First-principles data

formula & space group & theory & result \\
\hline
Mo3Se2S2Te2 & Cm & vdW-DF2 & unit-cell volume (Z = 2) 434.8 Å³ \\
Al2Ta & P6_222, #180 & RPBE & volume of the conventional unit cell (9 atoms) 154.6 Å³ \\
GaAl3As3Sb & Pmm2 & GFN1-xTB (tight binding) & unit cell volume (8 atoms) 185.2 Å³ \\
CuLaSi2 & Cmcm, #63 & r2SCAN meta-GGA & unit cell volume 298.7 Å³; number of formula units Z 4 \\